DFT results

We ran r2SCAN+rVV10 on a-(HfO2)0.46(ZrO2)0.29(BaO)0.25 (remark: a learned potential made the glass) and found that its mass density ρm is 6.89 g cm⁻³.
When SrThCl6 [R-3] is calculated with DFT (r2SCAN), the lowest optical phonon frequency at Γ (imaginary shown as negative) is 52.01 1/cm, the ⟨ε∞⟩ is 2.763, the direction-averaged n(0) is 1.662 and the birefringence Δn (ne − no) is 0.008.
We ran hybrid DFT (HSE06) on ZrAuZn4 [No. 191] and found that its incompressibility is 106 GPa.
When V5W4Pd [No. 123] is calculated with DFT (r2SCAN), the bare plasma frequency ωpl is 4.58 eV, the Fermi velocity vF (rms) is 3.91 ×10⁵ m/s, the bulk resistivity × electron mean free path is 10.8 ×10⁻¹⁶ Ω m², the lowest Drude plasma frequency is 3.46 eV, the Drude plasma energy (maximum over directions) is 5.04 eV and the product of bulk resistivity and mean free path (ρ0λ) along the optimal axis is 8.80 ×10⁻¹⁶ Ω m².
We ran DFT (r2SCAN) on BaZn2(PO4)2 [P21/c] and found that its EFG Vzz (Ba) is -7.09 ×10²¹ V/m², its EFG asymmetry parameter η at the Ba site is 0.97, its size of the Ba NMR quadrupolar coupling CQ is 40.5 MHz and its highest pure quadrupole resonance frequency of barium is 23.2 MHz.
We ran r2SCAN with HSE06 band edges on a silicon-on-aluminum antisite defect (SiAl) in sillimanite (Al2SiO5) (site 4c at 0.15 0.25 0.36) and found that its number of unpaired electrons in the +1 charge state is 0.00, its number of unpaired electrons in the 0 charge state is 1 and its number of unpaired electrons in the -1 charge state is 0.00.
When SnGeSi6 [No. 6] is calculated with DFT (r2SCAN), the crystallographic density Dx is 3.390 g cm⁻³, the nearest-neighbor distance averaged over all atoms is 2.385 Å, the lattice parameter a is 6.524 Å, the lattice parameter b is 3.944 Å, the length of lattice vector c is 6.851 Å and the angle β between the conventional lattice vectors a and c is 90.02 degrees.
We ran DFT (r2SCAN) on PaFeAsN [P4/nmm] and found that its EFG Vzz (N) is 0.39 ×10²¹ V/m², its EFG asymmetry parameter η at the N site is 0.00, its size of the N NMR quadrupolar coupling CQ is 0.191 MHz and its highest pure quadrupole resonance frequency of nitrogen is 0.143 MHz.